When Ta13Nb2 (space group P42/mnm) is calculated with r2SCAN, intrinsic part, bands filled at 300 K, the spin Hall conductivity (r2SCAN) is -138 ħ/e S/cm and the SHC for spin along the spin-current direction (r2SCAN) is 214 ħ/e S/cm.